{"compound": "NpAuAg2O6", "space_group": "C2/m, #12", "method": "r²SCAN", "formation energy [eV/atom]": -1.28}
{"compound": "VCdAgSO3", "space_group": "P1, #1", "method": "HSE", "formation energy [eV/atom]": -1.39}
{"compound": "PtSr2H4", "space_group": "I4/mmm, #139", "method": "PET-OMAD-S (machine-learned potential)", "formation energy [eV/atom]": -0.63}
{"compound": "Fe4Al9", "space_group": "P4/mmm", "method": "r²SCAN", "formation energy [eV/atom]": -0.12}
{"compound": "Au3KCs3", "space_group": "C2/m, #12", "method": "r²SCAN", "formation energy [eV/atom]": -0.28}
{"compound": "Sr2Ca7Mg2", "space_group": "C2/m", "method": "r²SCAN", "formation energy [eV/atom]": 0.05}
{"compound": "Ag2Ba2S3", "space_group": "C2/m, #12", "method": "r2SCAN+rVV10", "formation energy [eV/atom]": -1.42}
{"compound": "Ni13Fe3", "space_group": "P-6m2, #187", "method": "r²SCAN", "formation energy [eV/atom]": -0.08}
{"compound": "orthorhombic europium manganite", "method": "PBE0", "formation energy [eV/atom]": -2.51}
{"compound": "Li4EuP3", "space_group": "P4/mmm, #123", "method": "SevenNet-0 (machine-learned potential)", "formation energy [eV/atom]": -0.81}
{"compound": "BeZnSe2", "space_group": "Pmc2_1, #26", "method": "r²SCAN", "formation energy [eV/atom]": -0.86}
{"compound": "Nb2K4S11", "space_group": "Pca2_1, #29", "method": "HSE", "formation energy [eV/atom]": -1.01}
{"compound": "NdGaO3", "space_group": "Pnma", "method": "GGA-PBEsol", "formation energy [eV/atom]": -2.72}
{"compound": "MgSr3N", "space_group": "Pm-3m, #221", "method": "optB88-vdW", "formation energy [eV/atom]": -0.42}
{"compound": "RuY2Ca", "space_group": "P4/mmm, #123", "method": "LAK", "formation energy [eV/atom]": -0.26}
{"compound": "CrLa6O12", "space_group": "R-3, #148", "method": "r²SCAN", "formation energy [eV/atom]": -3.24}
{"compound": "Ti3WZrC5", "space_group": "R3m, #160", "method": "PET-MAD-S 1.6 (machine-learned potential)", "formation energy [eV/atom]": -0.82}
{"compound": "iron(III) selenite (Fe2(SeO3)3)", "space_group": "P6_3/m, #176", "method": "r2SCAN+U", "formation energy [eV/atom]": -1.18, "experiment": "Fe2(SeO3)3 (phase not stated): formation enthalpy -1706.2 kJ/mol (298 K)"}
{"compound": "Fe2Cs2Br7", "space_group": "Cm, #8", "method": "r2SCAN+U+rVV10", "formation energy [eV/atom]": -1.20}
{"compound": "InKBr3", "space_group": "R-3, #148", "method": "GGA-PBEsol", "formation energy [eV/atom]": -1.29}
{"compound": "U2N3H", "space_group": "C2/m, #12", "method": "r²SCAN", "formation energy [eV/atom]": -1.42}
{"compound": "CuAu4Sn", "space_group": "Pmmm", "method": "r²SCAN", "formation energy [eV/atom]": 0.02}
{"compound": "Na6O(AsO4)Cl", "space_group": "F-43m", "method": "r²SCAN", "formation energy [eV/atom]": -1.76}
{"compound": "Al2SrC2", "space_group": "P-3m1, #164", "method": "r²SCAN", "formation energy [eV/atom]": -0.22}